First-principles data

* UNi2Si2 in I4/mmm: r2SCAN field gradient Vzz (Ni) 0.67 ×10²¹ V/m², field gradient's asymmetry (Ni) 0.00, quadrupole coupling size (Ni) 2.62 MHz, highest NQR line (Ni) 1.31 MHz, field gradient Vzz (Si) 2.39 ×10²¹ V/m², field gradient's asymmetry (Si) 0.00
* CsCuTiSe$_3$ (cesium copper titanium selenide) in P2$_1$/m, #11: r2SCAN+rVV10 field gradient Vzz (Cs) -9.61 ×10²¹ V/m², field gradient's asymmetry (Cs) 0.53, quadrupole coupling size (Cs) 0.797 MHz, highest NQR line (Cs) 0.166 MHz, field gradient Vzz (Cu) 1.54 ×10²¹ V/m², field gradient's asymmetry (Cu) 0.11
* Fr$_3$Rb$_2$Br$_5$ (francium rubidium bromide) in C2/m, #12: r2SCAN+rVV10 field gradient Vzz (Rb) 1.06 ×10²¹ V/m², field gradient's asymmetry (Rb) 0.09, quadrupole coupling size (Rb) 3.43 MHz, highest NQR line (Rb) 1.72 MHz
* intermetallic MgRuIn$_2$ in Cmcm, #63: r2SCAN field gradient Vzz (Mg) -2.03 ×10²¹ V/m², field gradient's asymmetry (Mg) 0.94, quadrupole coupling size (Mg) 9.75 MHz, highest NQR line (Mg) 2.60 MHz, field gradient Vzz (Ru) 2.25 ×10²¹ V/m², field gradient's asymmetry (Ru) 0.42
* CdPd$_2$PtO$_6$ (cadmium palladium platinum oxide) in Cmmm, #65: r2SCAN field gradient Vzz (Cd) -10.6 ×10²¹ V/m², field gradient's asymmetry (Cd) 0.85
* LiLuCu$_2$F$_8$ (lithium lutetium copper fluoride) in I422, #97: r2SCAN+U field gradient Vzz (Li) 0.03 ×10²¹ V/m², field gradient's asymmetry (Li) 0.00, quadrupole coupling size (Li) 0.029 MHz, highest NQR line (Li) 0.014 MHz, field gradient Vzz (Lu) 9.22 ×10²¹ V/m², field gradient's asymmetry (Lu) 0.00
* Cs$_2$NaUOF$_5$ in I4mm, #107: r2SCAN+U field gradient Vzz (Cs) -4.49 ×10²¹ V/m², field gradient's asymmetry (Cs) 0.18, quadrupole coupling size (Cs) 0.372 MHz, highest NQR line (Cs) 0.079 MHz, field gradient Vzz (Na) -0.042 ×10²¹ V/m², field gradient's asymmetry (Na) 0.62
* BaRhOF$_4$ in Pbcm, #57: r2SCAN field gradient Vzz (Ba) 2.84 ×10²¹ V/m², field gradient's asymmetry (Ba) 0.55, quadrupole coupling size (Ba) 16.2 MHz, highest NQR line (Ba) 8.49 MHz, field gradient Vzz (Rh) -4.95 ×10²¹ V/m², field gradient's asymmetry (Rh) 0.55
* KIr$_2$F$_{11}$ (potassium iridium fluoride) in I4/mcm, #140: r2SCAN field gradient Vzz (K) 0.74 ×10²¹ V/m², field gradient's asymmetry (K) 0.01, quadrupole coupling size (K) 1.07 MHz, highest NQR line (K) 0.536 MHz
* intermetallic TaVNiIr in Pmmm, #47: r2SCAN field gradient Vzz (V) -1.92 ×10²¹ V/m²
* intermetallic LaAcSn$_6$ in P4/mmm, #123: r2SCAN field gradient Vzz (La) -1.29 ×10²¹ V/m², field gradient's asymmetry (La) 0.00, quadrupole coupling size (La) 6.43 MHz, highest NQR line (La) 1.38 MHz, field gradient Vzz (Ac) 2.20 ×10²¹ V/m², field gradient's asymmetry (Ac) 0.00
* SrZn2Si2 in P4/nmm: r2SCAN field gradient Vzz (Sr) 2.31 ×10²¹ V/m², field gradient's asymmetry (Sr) 0.00, quadrupole coupling size (Sr) 17.1 MHz, highest NQR line (Sr) 2.84 MHz
* MgRh$_6$As$_4$ (magnesium rhodium arsenide) in P$\bar{6}$m2, #187: r2SCAN field gradient Vzz (Mg) 0.04 ×10²¹ V/m², field gradient's asymmetry (Mg) 0.00, quadrupole coupling size (Mg) 0.211 MHz, highest NQR line (Mg) 0.063 MHz
* Ca2PdGa3Al4 in P-4m2: r2SCAN field gradient Vzz (Ca) -0.90 ×10²¹ V/m², field gradient's asymmetry (Ca) 0.49, quadrupole coupling size (Ca) 0.890 MHz, highest NQR line (Ca) 0.186 MHz, field gradient Vzz (Pd) -4.49 ×10²¹ V/m², field gradient's asymmetry (Pd) 0.00
* intermetallic SrCu$_2$In$_2$ in C2/m, #12: r2SCAN field gradient Vzz (Sr) -5.15 ×10²¹ V/m², field gradient's asymmetry (Sr) 0.89, quadrupole coupling size (Sr) 38.0 MHz, highest NQR line (Sr) 5.91 MHz, field gradient Vzz (Cu) 5.01 ×10²¹ V/m², field gradient's asymmetry (Cu) 0.17
* Zr$_3$Rh$_4$Si$_4$ (zirconium rhodium silicide) in Immm, #71: r2SCAN field gradient Vzz (Rh) -4.53 ×10²¹ V/m², field gradient's asymmetry (Rh) 0.61
* CaRu2O6 in Pnma: r2SCAN field gradient Vzz (Ca) 1.53 ×10²¹ V/m², field gradient's asymmetry (Ca) 0.67, quadrupole coupling size (Ca) 1.51 MHz, highest NQR line (Ca) 0.308 MHz, field gradient Vzz (Ru) -1.73 ×10²¹ V/m², field gradient's asymmetry (Ru) 0.33
* AgTeSe$_2$ in P4/mmm, #123: r2SCAN+rVV10 field gradient Vzz (Ag) 0.96 ×10²¹ V/m², field gradient's asymmetry (Ag) 0.00
* Ni$_6$GaAs (nickel gallium arsenide) in P4/mmm, #123: r2SCAN field gradient Vzz (Ga) -0.02 ×10²¹ V/m², field gradient Vzz (As) 0.82 ×10²¹ V/m², field gradient's asymmetry (As) 0.00, quadrupole coupling size (As) 6.13 MHz, highest NQR line (As) 3.07 MHz
* YPuO2Te in I4mm: r2SCAN field gradient Vzz (Y) 7.92 ×10²¹ V/m², field gradient's asymmetry (Y) 0.00, field gradient Vzz (O) -0.97 ×10²¹ V/m², field gradient's asymmetry (O) 0.24, quadrupole coupling size (O) 0.602 MHz, highest NQR line (O) 0.179 MHz
* cubic double perovskite Sr$_2$GaTaO$_6$: r2SCAN field gradient Vzz (Sr) 0.00 ×10²¹ V/m², field gradient Vzz (Ga) 0.00 ×10²¹ V/m², field gradient Vzz (Ta) 0.00 ×10²¹ V/m², field gradient Vzz (O) 3.39 ×10²¹ V/m², field gradient's asymmetry (O) 0.00, quadrupole coupling size (O) 2.10 MHz
* RbCdBrCl2 in P4/mmm: r2SCAN+rVV10 field gradient Vzz (Br) 23.9 ×10²¹ V/m², field gradient's asymmetry (Br) 0.00, quadrupole coupling size (Br) 179 MHz, highest NQR line (Br) 89.3 MHz, field gradient Vzz (Cl) 12.5 ×10²¹ V/m², field gradient's asymmetry (Cl) 0.04
* intermetallic La$_3$Cu$_2$In$_7$ in Cmmm, #65: r2SCAN field gradient Vzz (Cu) -1.24 ×10²¹ V/m², field gradient's asymmetry (Cu) 0.50, quadrupole coupling size (Cu) 6.62 MHz, highest NQR line (Cu) 3.44 MHz
* Ba$_2$HOBr in Cmme, #67: r2SCAN+rVV10 field gradient Vzz (Ba) 10.6 ×10²¹ V/m², field gradient's asymmetry (Ba) 0.08, quadrupole coupling size (Ba) 60.4 MHz, highest NQR line (Ba) 30.2 MHz, field gradient Vzz (O) -1.05 ×10²¹ V/m², field gradient's asymmetry (O) 0.89